{"compound": "AsCaSn₂", "space_group": "P4/mmm, No. 123", "method": "r2SCAN", "average DOS within approximately ±0.2 eV of the Fermi level [states/eV per atom]": 0.455}
{"compound": "AlV₂", "space_group": "Cmcm, No. 63", "method": "AM05", "average DOS within approximately ±0.2 eV of the Fermi level [states/eV per atom]": 0.907}
{"compound": "NbPtTa", "space_group": "Fmmm, No. 69", "method": "LDA", "average DOS within approximately ±0.2 eV of the Fermi level [states/eV per atom]": 0.871}
{"compound": "RhSm", "space_group": "Pm3̄m, No. 221", "method": "PBEsol", "average DOS within approximately ±0.2 eV of the Fermi level [states/eV per atom]": 5.673, "avg. Fermi velocity vF [10⁵ m/s]": 0.879, "spin polarization near the Fermi level [%]": 89.97, "highest spin moment of any atom [μ_B]": 5.431}
{"compound": "S₆Se₂Sn₃Ta", "space_group": "Pm, No. 6", "system": "two-dimensional crystal, layer count 1", "method": "r2SCAN", "average DOS within approximately ±0.2 eV of the Fermi level [states/eV per atom]": 0.144}
{"compound": "Bi₄Hf₅", "space_group": "I4/m, No. 87", "method": "HSE12s", "average DOS within approximately ±0.2 eV of the Fermi level [states/eV per atom]": 0.818}
{"compound": "GeTa", "space_group": "P6₃/mmc, No. 194", "method": "LDA", "average DOS within approximately ±0.2 eV of the Fermi level [states/eV per atom]": 0.515, "avg. Fermi velocity vF [10⁵ m/s]": 5.414}
{"compound": "AlIn₅", "space_group": "C2/m, No. 12", "system": "lattice parameters set to In₅Sn values", "method": "PBEsol", "average DOS within approximately ±0.2 eV of the Fermi level [states/eV per atom]": 0.460, "orientationally averaged unscreened plasma frequency [eV]": 10.01, "ρ0λ averaged over transport directions [10⁻¹⁶ Ω m²]": 7.496}
{"compound": "Ge₄La₂Pt₃Rh", "space_group": "P4̄m2, No. 115", "method": "PBEsol", "remark": "doubtful", "average DOS within approximately ±0.2 eV of the Fermi level [states/eV per atom]": 0.596}
{"compound": "Al₃Cu₂Mg", "space_group": "P4/mmm, No. 123", "method": "LDA", "average DOS within approximately ±0.2 eV of the Fermi level [states/eV per atom]": 0.295}
{"compound": "GaMg₂Si", "space_group": "Amm2, No. 38", "system": "uniaxial [100] strain of -2.25%, laterally clamped", "method": "LDA", "average DOS within approximately ±0.2 eV of the Fermi level [states/eV per atom]": 0.217, "avg. Fermi velocity vF [10⁵ m/s]": 8.449, "strain energy per atom [meV/atom]": 4.294, "tension-positive uniaxial stress [GPa]": -3.401}
{"compound": "IrSrZn₂", "space_group": "R3m, No. 160", "system": "ε_biax = -4.5% in the (0001) plane", "method": "PBEsol", "average DOS within approximately ±0.2 eV of the Fermi level [states/eV per atom]": 0.402, "avg. Fermi velocity vF [10⁵ m/s]": 4.121, "strain energy per atom [meV/atom]": 62.79, "direction-averaged in-plane stress σip (positive for tension) [GPa]": -10.51}
{"compound": "Ga₂GdSb", "space_group": "P4/mmm, No. 123", "method": "PBEsol", "average DOS within approximately ±0.2 eV of the Fermi level [states/eV per atom]": 0.425, "spin polarization near the Fermi level [%]": -17.22, "highest spin moment of any atom [μ_B]": 6.734}
{"compound": "Fe₃Mn₂Ni₃Pt₂", "space_group": "P4/mmm, No. 123", "method": "v2-sregTM", "remark": "doubtful", "average DOS within approximately ±0.2 eV of the Fermi level [states/eV per atom]": 0.651, "spin polarization near the Fermi level [%]": -4.07, "highest spin moment of any atom [μ_B]": 3.456}
{"compound": "Ti2InC", "space_group": "R3m", "method": "HSE06", "average DOS within approximately ±0.2 eV of the Fermi level [states/eV per atom]": 0.228, "avg. Fermi velocity vF [10⁵ m/s]": 5.958}
{"compound": "Hg4Ag3", "space_group": "I4/mmm", "method": "PBEsol", "average DOS within approximately ±0.2 eV of the Fermi level [states/eV per atom]": 0.314}
{"compound": "Au₂GeSnTe₄", "space_group": "Fmm2, No. 42", "system": "lattice parameters set to Ag₂SnGeTe₄ values", "method": "r2SCAN", "average DOS within approximately ±0.2 eV of the Fermi level [states/eV per atom]": 0.085}
{"compound": "Ga2NAs", "space_group": "R3m", "system": "-0.8% biaxial strain in the (0001) plane", "method": "r2SCAN", "average DOS within approximately ±0.2 eV of the Fermi level [states/eV per atom]": 0.110, "strain energy per atom [meV/atom]": 1.383, "direction-averaged in-plane stress σip (positive for tension) [GPa]": -1.684}
{"compound": "AlCuSr₂", "space_group": "R3m, No. 160", "method": "HSE06", "average DOS within approximately ±0.2 eV of the Fermi level [states/eV per atom]": 0.734, "avg. Fermi velocity vF [10⁵ m/s]": 4.010}
{"compound": "PPt₅Sc", "space_group": "P4/mmm, No. 123", "method": "revTPSS", "average DOS within approximately ±0.2 eV of the Fermi level [states/eV per atom]": 0.205}
{"compound": "CLa₃", "space_group": "R3̄m, No. 166", "system": "lattice parameters set to Y₃C values", "method": "OFR2", "average DOS within approximately ±0.2 eV of the Fermi level [states/eV per atom]": 1.164, "avg. Fermi velocity vF [10⁵ m/s]": 2.817}
{"compound": "LiMg₂Sc₂", "space_group": "I4/mmm, No. 139", "system": "+3% (100) biaxial strain, out-of-plane dimension fixed", "method": "PBEsol", "average DOS within approximately ±0.2 eV of the Fermi level [states/eV per atom]": 1.093, "strain energy per atom [meV/atom]": 10.73, "direction-averaged in-plane stress σip (positive for tension) [GPa]": 2.559}
{"compound": "CoCu₃Ni", "space_group": "Imm2, No. 44", "system": "under +5.4% shear between [001] and [010]", "method": "r2SCAN", "average DOS within approximately ±0.2 eV of the Fermi level [states/eV per atom]": 0.523, "spin polarization near the Fermi level [%]": -32.38, "highest spin moment of any atom [μ_B]": 1.960, "strain energy per atom [meV/atom]": 10.63, "shear component of the stress tensor [GPa]": 5.580}
{"compound": "AgCuGe₂La", "space_group": "I4̄m2, No. 119", "method": "PBEsol", "average DOS within approximately ±0.2 eV of the Fermi level [states/eV per atom]": 0.267, "G_VRH [GPa]": 53.96, "Young's modulus (Voigt–Reuss–Hill average) [GPa]": 137.1, "C11 [GPa]": 167.7, "C12 [GPa]": 53.60, "C13 [GPa]": 73.65}
{"compound": "Co₃MnNi₂Pt₂", "space_group": "P4̄m2, No. 115", "system": "under 16 GPa", "method": "MS-B86bl", "average DOS within approximately ±0.2 eV of the Fermi level [states/eV per atom]": 0.551, "spin polarization near the Fermi level [%]": -27.99, "highest spin moment of any atom [μ_B]": 3.522}
{"compound": "AlMnRh₂", "space_group": "P4/mmm, No. 123", "method": "PBEsol", "average DOS within approximately ±0.2 eV of the Fermi level [states/eV per atom]": 0.443, "avg. Fermi velocity vF [10⁵ m/s]": 3.024, "spin polarization near the Fermi level [%]": 81.74, "highest spin moment of any atom [μ_B]": 3.425}
{"compound": "FeZn2", "space_group": "I4/mmm", "method": "r2SCAN", "average DOS within approximately ±0.2 eV of the Fermi level [states/eV per atom]": 0.372, "avg. Fermi velocity vF [10⁵ m/s]": 6.471, "spin polarization near the Fermi level [%]": -31.51, "highest spin moment of any atom [μ_B]": 2.797}
{"compound": "VCo2Zn", "space_group": "P4/mmm", "system": "+4.5% shear strain between [110] and [001]", "method": "HSE06", "average DOS within approximately ±0.2 eV of the Fermi level [states/eV per atom]": 0.566, "avg. Fermi velocity vF [10⁵ m/s]": 2.926, "strain energy per atom [meV/atom]": 6.168, "shear component of the stress tensor [GPa]": 3.937}
{"compound": "BaCu₃Pt₂", "space_group": "P6/mmm, No. 191", "method": "r²SCAN+SOC", "average DOS within approximately ±0.2 eV of the Fermi level [states/eV per atom]": 0.320}
{"compound": "CuGeNS", "space_group": "P6₃mc, No. 186", "method": "r2SCAN", "average DOS within approximately ±0.2 eV of the Fermi level [states/eV per atom]": 0.110}
{"compound": "ZrNbAs2", "space_group": "P-6m2", "method": "r2SCAN", "average DOS within approximately ±0.2 eV of the Fermi level [states/eV per atom]": 0.512}
{"compound": "Ta", "space_group": "Pm-3n", "method": "HSE06", "average DOS within approximately ±0.2 eV of the Fermi level [states/eV per atom]": 0.344}